rhombohedral SrTl₂O₂ (space group No. 166) | rev-vdW-DF2 (remark: doubtful: it relaxed to a cell whose proportions differ from the given one's by over 8%) | unit cell volume (hexagonal axes, Z = 3) 314.8 Å³
monoclinic Ca₅(BO₃)₃F (space group No. 8) | r2SCAN | unit cell volume (Z = 2) 452.2 Å³
cubic Zr₂TcAu (space group No. 225) | r2SCAN | volume of the conventional unit cell 300.3 Å³ | number of formula units Z 4 | volume per atom 18.77 Å³
V7Zn (space group I4/mmm) | PBEsol | unit-cell volume 208.6 Å³ | number of atoms in the cell 16